With r2SCAN+U+rVV10 and HSE06, we obtain for NiBr2 (nickel bromide) (space group R-3m, no. 166) a low-frequency dielectric constant of 6.

With DFT (PBEsol), we obtain for NaCd2GaSe3S (space group Cm, no. 8) (remark: doubtful) a low-frequency dielectric constant of 10.

With r2SCAN+D3(BJ)-ATM, we obtain for SrCaSn2N4 (space group P4mm, no. 99) a low-frequency dielectric constant of 54.

Calculations on ordered Mg0.25Cd0.75S (space group P-43m, no. 215) with DFT-LDA yield a low-frequency dielectric constant of 9.

With r2SCAN+U and HSE06, we obtain for stillwellite (CeSiBO5) (space group P31, no. 144) a low-frequency dielectric constant of 11.

With r2SCAN and r2SCAN+rVV10, we obtain for ordered Mg0.5Zn0.5Te (space group Cm, no. 8) a low-frequency dielectric constant of 9.

Calculations on NaBi2TaO6 (space group R3) (+3% biaxial strain in the (10-10) plane) with r2SCAN meta-GGA yield a low-frequency dielectric constant of 25.

With DFT (PBEsol), we obtain for LiMgTeI (space group P3m1, no. 156) a low-frequency dielectric constant of 11.

Calculations on K2Zn2Si8O19 (space group C2, no. 5) with r2SCAN meta-GGA yield a low-frequency dielectric constant of 6.

With r2SCAN meta-GGA, we obtain for FrAu2CuSe2 (space group C2/m, no. 12) (-2% uniaxial deformation along [010]) a low-frequency dielectric constant of 7.

Calculations on ordered Sr0.5Ca0.5O (space group R-3m, no. 166) with r2SCAN meta-GGA yield a low-frequency dielectric constant of 16.

Calculations on CsCdPO4 (cesium cadmium phosphate) (space group P21, no. 4) with r2SCAN meta-GGA yield a low-frequency dielectric constant of 7.

With DFT (PBEsol), we obtain for ThOsH6 (space group R-3m, no. 166) (biaxially strained by +3% in the (10-10) plane, cell otherwise fixed) a low-frequency dielectric constant of 62.

With r2SCAN meta-GGA, we obtain for ilmenite-type zinc metagermanate (space group R-3, no. 148) ((0001) plane strained biaxially by -2.4%) a low-frequency dielectric constant of 13.

With DFT (PBEsol), we obtain for GaAl3PAs3 (space group P3m1) (remark: doubtful) a low-frequency dielectric constant of 12.

With r2SCAN meta-GGA, we obtain for Y2Mo3O12 (yttrium molybdate) (space group P-421m, no. 113) a low-frequency dielectric constant of 8.